Simulation summary

Li2HfZnIn2 [I4mm, No. 107]; HISS; volume: 18.1 Å³/atom
In3AsSe3 [Cm], Sb on Se's site, site 2a at 0.68 0 0.53; HSE (remark: further charges may be stable); transition level above valence band (0/-1): 0.38 eV; transition level below conduction band (0/-1): 0.52 eV
Ti4MnCo [P4/mmm]; r²SCAN; absorption of a small sphere in water (400 to 700 nm): 13 μm²/μm³; absorption of a small sphere in water (700 to 1350 nm): 4.8 μm²/μm³
ZrCuGe [Pnma, No. 62]; r²SCAN; formation energy: -0.64 eV/atom
(110)-oriented HfZrRu2 surface [Fm-3m, No. 225]; r²SCAN; work function: 4.26 eV
Dy2CoSi2 [C2/m, No. 12]; r²SCAN; field gradient Vzz (Co): -5.70 ×10²¹ V/m²; field gradient's asymmetry (Co): 0.56; quadrupole coupling size (Co): 57.9 MHz; highest NQR line (Co): 12.0 MHz
Y3MgZn2 [P4/mmm, No. 123]; r²SCAN; formation energy: -0.29 eV/atom
Cs4CdGa12Bi6P4 [I-43m, No. 217]; HSE; calculated band gap: 0.63 eV
Nb(110) deposited on Li2Se(111); r2SCAN+rVV10 with HSE06 band edges (remark: this method failed a lab check: a barrier's change between two metals on one substrate); electron barrier: 0.927 eV; hole barrier: 2.75 eV
Sr3CaSb2 [Immm]; r2SCAN+rVV10; plasma frequency: 0.57 eV; rms Fermi velocity: 1.38 ×10⁵ m/s; resistivity times mean free path: 241 ×10⁻¹⁶ Ω m²; lowest plasma frequency: 0.25 eV; highest plasma frequency: 0.70 eV; resistivity times mean free path along best axis: 166 ×10⁻¹⁶ Ω m²
NaMgLaWO6 [C2/m], Sr substituting for Na, 1 in 4; GGA-PBEsol; substitution energy: -1.27 eV
NaPuO4 [P2_1/c, No. 14]; r²SCAN; energy above hull: 37 meV/atom; cohesive energy: 4.96 eV/atom; density: 6.34 g/cm³; formation energy with spin-orbit coupling: -2.423 eV/atom
CrCo2Zn3 [Cmmm, No. 65]; PBEsol+DMFT; largest lasting moment of a d shell in the paramagnet: 3.333 μB; largest instantaneous moment of a d shell: 3.596 μB
Sr3CaMg4 [P4/mmm, No. 123]; r²SCAN; states at the Fermi level: 0.86 per eV per atom
NaLi2IBr2 [Cmc21]; r2SCAN+rVV10; field gradient Vzz (Na): -0.64 ×10²¹ V/m²; field gradient's asymmetry (Na): 0.18; quadrupole coupling size (Na): 1.60 MHz; highest NQR line (Na): 0.805 MHz; field gradient Vzz (Li): 0.039 ×10²¹ V/m²; field gradient's asymmetry (Li): 0.47
IrNb3S8 [C2/c, No. 15]; r2SCAN+rVV10 (remark: metallic, and in good metals electrons carry most of the heat); bulk over shear modulus: 1.55; longitudinal sound speed: 4.04 km/s; transverse sound speed: 2.38 km/s; mean sound speed: 2.64 km/s; Debye temperature: 293 K; minimum lattice thermal conductivity: 0.68 W/(m K)
YScOSe2 [P4/nmm, No. 129], at 600 kelvin; r²SCAN; frequency below which heat is carried (50%): 85 cm-1; frequency below which heat is carried (90%): 423 cm-1
La3Sn2 [P4/mbm, No. 127]; r²SCAN; states at the Fermi level: 0.45 per eV per atom
Fd-3m Gd2Sn2O7(110) on F-43m CdS(110); r2SCAN+rVV10; work of separation: 0.56 J/m²; shortest distance across: 2.18 Å; interface dipole: -0.45 eV
K2TiSnCl8 [P2/m, No. 10]; r2SCAN+rVV10; quadrupole coupling size (Ti): 3.28 MHz; highest NQR line (Ti): 0.691 MHz; field gradient Vzz (Sn): -15.0 ×10²¹ V/m²; field gradient's asymmetry (Sn): 0.47
Li24Nb7WO32 [Cm, No. 8]; HSEsol (remark: the magnetic order is undecided); largest atomic moment: 0.35 μB; magnetisation: 0.02 T
In6GaBi [P4/mmm, No. 123], Si substitutional on In (Si_In) (next to 4 Ga and 8 In), 1 in every 24 substituted; GGA-PBEsol (remark: doubtful: the k-mesh, or the interpolation on it, may be too coarse); lattice constant c: 8.289 Å
V(CO3)2 [C2/c]; r2SCAN+U; effective density of valence states at 300 K: 1.2e+20 per cm³; distance to the next valence band of its spin: 0.00 eV; distance to the valence top of the other spin: 0.76 eV
BaMg(CO3)2 [R-3], Al on Mg's site; r2SCAN with HSE06 band edges (remark: further charges may be stable); unpaired electrons (charge +1): 0.00; unpaired electrons (charge 0): 1